Simulation summary

## tetragonal Y2NiGa10 (I4/mmm, No. 139)
r²SCAN results
cell volume V (26 atoms): 471.6 Å³

## rhombohedral TiMo2Si2C5 (R3m, No. 160)
PET-OMAD-S (machine-learned potential) results
cell volume V (hexagonal axes, Z = 3): 350.8 Å³
volume per atom: 11.69 Å³

## orthorhombic NaB2AsO6 (Fdd2, No. 43)
r²SCAN results
volume of the unit cell (80 atoms): 856.0 Å³

## hexagonal VPdS2 (P-6m2, No. 187)
OFR2 results
cell volume: 62.29 Å³
number of atoms in the cell: 4
volume per atom: 15.57 Å³